DFT results

RhPtZn4 in C2/m | r2SCAN | colour CIELAB (L*) 79 | colour CIELAB (a*) 0.00 | colour CIELAB (b*) 5 | colour CIELAB (C*) 5